First-principles data

When Y2O3 (yttrium sesquioxide) [Pbcn] is calculated with MACE-MPA-0 (machine-learned potential), the unit cell volume is 289.1 Å³ and the number of atoms in the cell is 20.

We ran PBE on the magnesium cadmium telluride Mg4CdTe5 [R3m] and found that its unit cell volume (hexagonal axes) is 1044 Å³ and its number of formula units Z is 3.

We ran PET-MAD-S 1.6 (machine-learned potential) on ordered In0.2Ga0.8As [Imm2] and found that its unit cell volume (20 atoms) is 477.8 Å³ and its volume per atom is 23.89 Å³.

We ran r2SCAN on the Mg-Zn-Cu compound Mg4ZnCu3 [P4/mmm] and found that its unit cell volume (8 atoms) is 125.3 Å³ and its volume per atom is 15.66 Å³.

We ran PBEsol on the Mo-Ni-Pt compound Mo2NiPt [Pmm2] and found that its unit cell volume (Z = 1) is 55.65 Å³.

When the cesium tantalum sulfide CsTa26S4 [P4/mmm] is calculated with r2SCAN, the unit cell volume (31 atoms) is 600.5 Å³ and the volume per atom is 19.37 Å³.

We ran r2SCAN on PbGeTeO6 [P312] and found that its unit cell volume is 123.5 Å³ and its number of atoms in the cell is 9.

When In2Al2Te5S [Cm] is calculated with r2SCAN+D3(BJ), the unit cell volume is 630.1 Å³ and the number of formula units Z is 2.

When ordered Cs0.5K0.5ClO4 [R-3m] is calculated with HSE06, the unit cell volume (hexagonal axes, 36 atoms) is 655.9 Å³ and the volume per atom is 18.22 Å³.

When the molybdenum germanide Mo5Ge3 [I4/mcm] is calculated with r2SCAN, the unit cell volume is 480.8 Å³ and the number of atoms in the cell is 32.

When the calcium nickel arsenide CaNi2As2 [P4/nmm] is calculated with SevenNet-0 (machine-learned potential), the unit cell volume is 166.3 Å³ and the number of atoms in the cell is 10.

When Al2B2P3As [P3m1] is calculated with r2SCAN, the unit cell volume (Z = 1) is 131.8 Å³.

We ran rev-vdW-DF2 on CuAu-ordered InGaSb2 [P-4m2] and found that its unit cell volume is 133.3 Å³, its number of formula units Z is 1 and its volume per atom is 33.31 Å³.

We ran r2SCAN on NaCaC2N [Cm] and found that its unit cell volume is 136.3 Å³ and its number of formula units Z is 2.

When the cesium rubidium lithium arsenide CsRbLi4As2 [Pmm2] is calculated with PBEsol, the unit cell volume is 202.8 Å³ and the number of formula units Z is 1.

We ran MACE-MPA-0+D3(BJ) (machine-learned potential) on Hg3Zn3SeTe5 [P3m1] and found that its unit cell volume (Z = 1) is 370.3 Å³.